Simulation summary

crystal & symmetry & case & method & remark & result \\
\hline
As1 In11 Se36 Si12 & P321 & - & HSE06+D3 & - & calculated VBM–CBM gap 1.6 eV \\
Cr$_2$Pd$_3$Pt$_3$ intermetallic & Pmmm & - & r²SCAN & - & bulk modulus 198 GPa \\
Br3 Cs4 N2 & C2/c & - & r²SCAN+rVV10 & - & shortest N–N distance 1.17 Å; minimum Cs–N interatomic distance 3.11 Å; minimum Cs–Br interatomic distance 3.52 Å \\
Tl2CdSiTe4 & I-42m & - & r²SCAN+rVV10 & - & principal component of the electric field gradient at the thallium site -8.12 ×10²¹ V/m²; η$_Q$(Tl) 0.19; principal component of the electric field gradient at the cadmium site -3.70 ×10²¹ V/m²; η$_Q$(Cd) 0.00; principal component of the electric field gradient at the silicon site 0.079 ×10²¹ V/m²; η$_Q$(Si) 0.00 \\
NiB & Cmcm & -3% uniaxial strain along [010] & PBEsol & - & lowest zone-center optical phonon frequency (negative if imaginary) 218.9 cm-1 \\
barium lanthanum indium sulfide BaLa$_2$In$_2$S$_7$ & Pbam & - & r²SCAN0 & - & calculated E$_g$ (direct) 3.22 eV \\
inverse spinel MgIn$_2$O$_4$ & P4$_1$22 & - & r²SCAN & - & elastic stiffness C11 248 GPa; elastic stiffness C12 85.4 GPa; elastic stiffness C13 133 GPa; elastic stiffness C33 204 GPa; elastic stiffness C44 82.5 GPa; elastic stiffness C66 34.3 GPa \\
amorphous N$_{40}$O$_{20}$Si$_{40}$ & - & point defect Ni$_\text{i}$, mean over sites & HSE06 & this method failed its lab check in oxides; a learned potential made the glass & effective Hubbard U in charge state +1 1.98 eV \\
C$_4$H$_{10}$Cl$_2$GaN & P2$_1$/c & - & r²SCAN with spin–orbit coupling & - & spin-orbit-induced spin splitting in the valence band 0.00 meV; valence-band spin-splitting constant 0.00 eV Å; spin-orbit-induced spin splitting in the conduction band 0.00 meV; conduction band spin splitting parameter α$_c$ 0.00 eV Å \\
Na$_4$BaBi$_2$ intermetallic & R$\bar{3}$m & - & r²SCAN+rVV10 & - & energy separation between the two highest valence bands 0.00 eV \\
titanium tin oxide Ti$_3$Sn$_7$O$_{20}$ & Cmmm & point defect Al$_\text{Ti}$, site 2a at 0 0 0, in the growth that favours it most & r²SCAN with HSE06 band edges & further charges may be stable & formation energy in the -1 charge state with the Fermi level at the valence band maximum 2.28 eV \\
amorphous Ge$_{28}$As$_{27}$Te$_{26}$S$_{19}$ & - & - & r²SCAN+rVV10 & a learned potential made the glass & constant-volume specific heat (harmonic approximation, 500 K) 0.305 J/g·K; constant-volume specific heat (harmonic approximation, 600 K) 0.307 J/g·K \\
amorphous Pb40Bi35Ga25 oxide & - & - & r²SCAN+rVV10 & a learned potential made the glass; this method failed its lab check; its conductivities tend to be low & 600 K thermal conductivity by the Allen-Feldman (AF) method 0.434 W/m·K \\
amorphous Zr$_{59}$B$_{25}$Ti$_{16}$ & - & - & r²SCAN & a learned potential made the glass; not converged & 300 K thermopower 1.6 uV/K \\
F2 Ge1 I2 O6 & P2$_1$ & - & r²SCAN+rVV10 & - & enthalpy of formation -1.1 eV per atom \\
ZrNi$_7$ intermetallic & P$\bar{6}$m2 & - & PBEsol & - & DOS within ~0.2 eV of E$_F$ 1.544 states/eV per atom; spin polarization around the Fermi energy -42.63 %; Voigt–Reuss–Hill shear modulus 68.34 GPa; isotropic Young's modulus in the Voigt–Reuss–Hill (VRH) scheme 184.3 GPa; elastic constant C$_{11}$ 292.8 GPa; elastic constant C$_{12}$ 164.8 GPa \\
cesium(110)/scandium(III) selenide (111) stack & - & - & r²SCAN+rVV10 & this method failed a lab check: work of separation & separation work 0.89 J/m2 \\
Sr3Pd & Pnma & - & r²SCAN & - & enthalpy of formation -0.3 eV per atom \\
rubidium lithium zirconium fluoride RbLiZrF$_6$ & P$\bar{3}$1c & - & r²SCAN & - & m$_h$ (∥ ab) 25 m_0; m*$_h$,∥c 18 m_0 \\
zinc-blende MgS & - & - & full matrix elements in PBEsol, on HSE06's bands & - & μ$_h$ from full matrix elements 9 cm2/V·s \\
Sr$_2$Au$_5$Sn$_3$ intermetallic & Ibam & - & r²SCAN & - & DOS at E$_F$ 0.37 per eV per atom \\
film of amorphous Si$_{0.7}$Al$_{0.3}$O$_{1.85}$ on gallium nitride & - & - & r²SCAN with hybrid band edges & a learned potential made the glass & VBO (barrier for holes) 1.79 eV \\
AcAgMgTe3 & P21/m & - & r²SCAN+rVV10 & - & energy above the convex hull 35 meV atom⁻¹; E$_{coh}$ 3.87 eV per atom; mass density 6.83 g/cm³; formation enthalpy with spin-orbit coupling -1.143 eV per atom \\
Ag1 O6 P1 Sc2 & P$\bar{1}$ & - & r²SCAN+rVV10 & - & mass density 4.50 g/cm³; energy relative to the most stable decomposition products 115 meV atom⁻¹; E$_{coh}$ 6.05 eV per atom \\